At the PET-OMat-S (machine-learned potential) level, chalcopyrite ZnSiN₂ (biaxial ε∥ = -2%, (110) plane) shows a lowest zone-centre optic mode frequency (negative when imaginary) of 174.2 cm-1.

At the PBEsol level, rhombohedral ordered CdSe₀.₄Te₀.₆ in R3m, rhombohedral shows a lowest zone-centre optic mode frequency (negative when imaginary) of 21.10 cm-1.

According to r²SCAN+D3(BJ), tetragonal P₃S₃O₂ in I4/mmm, tetragonal (remark: doubtful: differences from other cells or methods may come from unequal k-meshes, smearings or other settings) has a lowest zone-centre optic mode frequency (negative when imaginary) of -430.4 cm-1.

According to HSE06, HfMnIrRh in F-43m has a lowest zone-centre optic mode frequency (negative when imaginary) of 157.5 cm-1.

At the r2SCAN level, monoclinic Ni₆VTiSc₄ in C2/m, monoclinic (at 15 gigapascals) shows a lowest zone-centre optic mode frequency (negative when imaginary) of 50.08 cm-1.

According to r2SCAN, L10 CoPt in P4/mmm (+2.4% uniaxial strain along [110], other dimensions held) has a lowest zone-centre optic mode frequency (negative when imaginary) of 142.9 cm-1.

According to r2SCAN, Na2ThSb2 in P-3m1 has a lowest zone-centre optic mode frequency (negative when imaginary) of 91.39 cm-1.

At the PBEsol level, PbMg2ZnSeTe3 in Amm2 shows a lowest zone-centre optic mode frequency (negative when imaginary) of 37.69 cm-1.

At the SOGGA level, rhombohedral SnAgP in R3m, rhombohedral shows a lowest zone-centre optic mode frequency (negative when imaginary) of 51.62 cm-1.

At the HSE06 level, orthorhombic CsPSSe₂ in Immm, orthorhombic (uniaxially strained by +1.6% along [100]) shows a lowest zone-centre optic mode frequency (negative when imaginary) of 28.98 cm-1.

At the r2SCAN level, CoPt2NiSi2 in R3m (+1.5% biaxial strain in the (0001) plane) shows a lowest zone-centre optic mode frequency (negative when imaginary) of 100.7 cm-1.

According to PET-OMAD-S+D3(BJ) (machine-learned potential), As4Se3Te3 in Cm (-3% biaxial strain in the (100) plane) has a lowest zone-centre optic mode frequency (negative when imaginary) of 43.87 cm-1.

According to PET-OMat-S (machine-learned potential), tetragonal Mo₂Ge₃ in I4/mmm, tetragonal has a lowest zone-centre optic mode frequency (negative when imaginary) of 92.89 cm-1.

At the r2SCAN level, rhombohedral ScCsSSe in R3m, rhombohedral shows a lowest zone-centre optic mode frequency (negative when imaginary) of 64.60 cm-1, an average lattice thermal conductivity at room temperature of 3.183 W/(m K), a κ_lat ⊥ c at room temperature of 3.576 W/(m K), a c-axis phonon thermal conductivity κph at room temperature of 2.397 W/(m K) and an average lattice thermal conductivity of the isotopically pure crystal at room temperature of 3.209 W/(m K).

At the HSE06 level, trigonal Al₅InAs₃Sb₃ in P3m1, trigonal (biaxial ε∥ = -0.5%, (112̄0) plane) shows a lowest zone-centre optic mode frequency (negative when imaginary) of 34.88 cm-1.

According to r2SCAN, 1T-PdSe₂ in P3̄m1, trigonal (uniaxially strained by +1% along [0001]) has a lowest zone-centre optic mode frequency (negative when imaginary) of 137.7 cm-1.